{"formula": "Fe2NiSi", "sg": "I4/mmm", "xc": "r2SCAN meta-GGA", "energy above hull (E_hull) [meV atom⁻¹]": 31, "cohesive energy of the solid [eV/atom]": 4.95, "electronic density of states at the Fermi level N(EF) [per eV per atom]": 0.34, "unenhanced Sommerfeld coefficient γ [mJ/(mol K²)]": 3.20, "crystal density [g/cm3]": 7.42}
{"formula": "La2InTe", "sg": "Cmcm", "xc": "first-order quasi-harmonic phonons in HSE06 (with r2SCAN's k-mesh correction)", "Reuss bound on the bulk modulus at 300 K calculated with the HSE06 hybrid functional [GPa]": 52.0, "HSE06 average coefficient of linear thermal expansion between 300 and 1000 K [×10⁻⁶ K⁻¹]": 11.9, "coefficient of linear thermal expansion αL at 300 K, averaged over directions (HSE06 hybrid functional) [×10⁻⁶ K⁻¹]": 11.7, "thermodynamic Grüneisen parameter at 300 K calculated with the HSE06 hybrid functional": 1.53, "HSE06 isobaric heat capacity at 300 K [J/(mol K)]": 100.8, "HSE06 thermal pressure coefficient at 300 K [MPa/K]": 1.88}
{"formula": "TlPt(PO4)2", "sg": "R-3", "xc": "r2SCAN meta-GGA", "energy above hull (E_hull) [meV atom⁻¹]": 80, "cohesive energy of the solid [eV/atom]": 4.71, "electronic density of states at the Fermi level N(EF) [per eV per atom]": 0.35, "unenhanced Sommerfeld coefficient γ [mJ/(mol K²)]": 10.1, "crystal density [g/cm3]": 6.29, "spin-orbit-corrected formation energy per atom [eV/atom]": -1.602}
{"formula": "Hf2Te3", "sg": "R-3", "xc": "r2SCAN+rVV10", "energy above hull (E_hull) [meV atom⁻¹]": 11, "cohesive energy of the solid [eV/atom]": 5.08, "electronic density of states at the Fermi level N(EF) [per eV per atom]": 0.37, "unenhanced Sommerfeld coefficient γ [mJ/(mol K²)]": 4.35, "crystal density [g/cm3]": 8.91, "spin-orbit-corrected formation energy per atom [eV/atom]": -0.900}